Hf8GeSi7 (Pm) by DFT-r2SCAN → V/N 17.1 Å³/atom